| formula | space group | theory | remark | result |
|---|---|---|---|---|
| Ti2N2O | Cmc21 | PBE | - | cell volume V 333.4 Å³; number of formula units Z 4 |
| Ga₃B₃As₄Sb₂ | P3m1 | r2SCAN | - | cell volume V (Z = 1) 238.3 Å³; volume per atom 19.85 Å³ |
| VAgGa | P21/m | r2SCAN | - | cell volume V 92.82 Å³; number of atoms in the cell 6 |
| NbB₆ | R-3m | r2SCAN | - | cell volume V (hexagonal axes) 697.2 Å³; number of formula units Z 12 |
| Co₃Al₂Si₃O₁₂ | Ia-3d | BLYP | - | cell volume V (Z = 8) 1587 Å³ |
| LiMg₁₁HgAu₅Al₆O₂₄ | P-1 | r2SCAN+rVV10 | - | cell volume V (48 atoms) 491.0 Å³ |
| CaScZn₂Ge₂ | P-3m1 | PBEsol | - | cell volume V (Z = 1) 114.0 Å³ |
| HfTi₂Mo₃N₆ | P3m1 | PBEsol | - | cell volume V (12 atoms) 119.9 Å³ |
| Sr₂CdSb₂ | Cmc2₁ | r2SCAN | - | cell volume V 682.9 Å³; number of formula units Z 4; volume per atom 34.14 Å³ |
| BaZn2Sn3 | P6/mmm | optB88-vdW | - | cell volume V 168.2 Å³; number of formula units Z 1 |
| Ti₂Pt₂N | P-3m1 | r2SCAN | - | cell volume V (5 atoms) 65.80 Å³ |
| Al₃Ga₃As₂P₄ | Cm | GFN1-xTB (tight binding) | - | cell volume V (Z = 2) 530.9 Å³; volume per atom 22.12 Å³ |
| L10 FeNi₂Ga | I4/mmm | r2SCAN | doubtful: it relaxed to a cell whose proportions differ from the given one's by over 8% | cell volume V 93.07 Å³; number of atoms in the cell 8; volume per atom 11.63 Å³ |
| Sc₄Ti₂Cu₈Be₁₂Zn₃ | I4/mmm | r2SCAN | - | cell volume V (58 atoms) 699.5 Å³ |
| Ag₃AsSe₄ | P-43m | PBEsol | - | cell volume V 202.4 Å³; number of formula units Z 1; volume per atom 25.30 Å³ |
| NaSnN | R3m | HSE06+D3 | - | cell volume V (hexagonal axes, 9 atoms) 148.6 Å³ |
| α-NaS | P-62m | PET-MAD-S 1.6 (machine-learned potential) | - | cell volume V (12 atoms) 267.3 Å³ |
| Be₂Zr | P6/mmm | PET-MAD-S 1.6 (machine-learned potential) | - | cell volume V 41.02 Å³; number of atoms in the cell 3 |
| ordered ZnIn₂Se₂.₅S₁.₅ | Pm | MACE-MPA-0+D3(BJ) (machine-learned potential) | - | cell volume V 351.6 Å³; number of atoms in the cell 14 |
| Ca2TeBrCl | R3m | HSE06+D3 | - | cell volume V (hexagonal axes) 882.9 Å³; number of formula units Z 6 |
| Mn2NiZn | P4mm | r2SCAN | - | cell volume V (4 atoms) 51.88 Å³; volume per atom 12.97 Å³ |
| Mn₂GeI₆ | C2/m | r2SCAN+rVV10 | - | cell volume V (Z = 2) 617.1 Å³ |
| Bi2Se3 | P21/m | PBEsol | - | cell volume V 304.1 Å³; number of atoms in the cell 10; volume per atom 30.41 Å³ |
| SrPrMn₂As₂N | I4mm | r2SCAN | - | cell volume V (14 atoms) 292.5 Å³; volume per atom 20.89 Å³ |